First-principles data

When dimorphite (tetraarsenic trisulfide) is calculated with r2SCAN+D4, the stiffness matrix element C33 is 14.1 GPa, the stiffness matrix element C44 is 7.8 GPa and the stiffness matrix element C66 is 7.3 GPa.
When Mo2Ni8Rh (#12) is calculated with DFT (PBEsol), the E_f is -0.08 eV/atom.
When Y4CoPt3 (Pmm2) is calculated with r2SCAN meta-GGA, the elastic constant C11 is 121 GPa, the elastic constant C12 is 88.7 GPa, the elastic constant C13 is 62.4 GPa, the elastic constant C22 is 126 GPa, the elastic constant C23 is 90.3 GPa and the elastic constant C33 is 128 GPa.
When orthorhombic SrH2(100)/tetragonal ZnSnSb2(110) is calculated with r2SCAN+rVV10, the interface separation energy is 0.870 J m⁻², the minimum interfacial distance is 1.67 Å and the interface dipole potential step ΔV is -0.792 eV.